Computed values

* lanthanum tin telluride La$_{3}$SnTe$_{2}$ (C2/c): r2SCAN+rVV10 volume of the unit cell (24 atoms) 827.8 Å³
* ZrSr$_{2}$SiO$_{6}$ (Fm-3m): DFT-r2SCAN unit cell volume (40 atoms) 468.4 Å³